Simulation summary

When CuAlO(AsO4) (space group P21/c) is calculated with DFT-r2SCAN, the bulk modulus is 73 GPa.